Simulation summary

crystal	space group	theory	width of the energy range where the principal components of Re ε differ in sign [eV]	mean ε2 over 800–2500 nm (interband only, no Drude term)
YO	R-3m	DFT-r2SCAN	0.94	12
Al$_{3}$Au$_{4}$Ca$_{2}$Sn	P-4m2, tetragonal	DFT-r2SCAN	0.00	42
Ca4Rh2Ag	I4/mmm	DFT-r2SCAN	0.00	29
BiNi$_{2}$S	I-42d, tetragonal	DFT-r2SCAN	0.00	40